{"formula": "hP12-WB2", "sg": "P63/mmc", "xc": "RPBE", "cell volume V (Z = 4) [Å³]": 112.3, "volume per atom [Å³]": 9.360}
{"formula": "NiSr2O2F2", "sg": "I4/mmm", "xc": "WC", "cell volume V (Z = 2) [Å³]": 193.7}
{"formula": "Au2GeV2Se4", "sg": "P21/c", "xc": "r²SCAN+rVV10", "cell volume V [Å³]": 700.2, "number of formula units Z": 4}
{"formula": "Na2FeScO4", "sg": "R-3m", "xc": "r²SCAN+U", "cell volume V (hexagonal axes, 24 atoms) [Å³]": 267.4}
{"formula": "CoEr2Ge2", "sg": "C2/m", "xc": "GGA-PBE", "cell volume V [Å³]": 386.8, "number of formula units Z": 4}
{"formula": "PdRuP", "sg": "F-43m", "xc": "BEEF-vdW", "cell volume V (Z = 4) [Å³]": 177.0}
{"formula": "VMgN2", "sg": "R-3m", "xc": "r²SCAN", "cell volume V (hexagonal axes) [Å³]": 109.2, "number of atoms in the cell": 12}
{"formula": "Zr2PrKF12", "sg": "R-3m", "xc": "GGA-PBE", "cell volume V (hexagonal axes, Z = 3) [Å³]": 1106}
{"formula": "Lu2S3", "sg": "R-3c", "xc": "PET-OMat-S (machine-learned potential)", "cell volume V (hexagonal axes) [Å³]": 715.5, "number of formula units Z": 6, "volume per atom [Å³]": 23.85}
{"formula": "Mo2Cs3Br9", "sg": "P-3m1", "xc": "r²SCAN+U", "cell volume V (Z = 1) [Å³]": 485.9}
{"formula": "TiAuSi2", "sg": "P4/mmm", "xc": "GGA-PBEsol", "cell volume V [Å³]": 58.92, "number of formula units Z": 1}
{"formula": "Ga5InAsSb5", "sg": "P3m1", "xc": "PET-MAD-S 1.6 (machine-learned potential)", "cell volume V [Å³]": 345.8, "number of formula units Z": 1}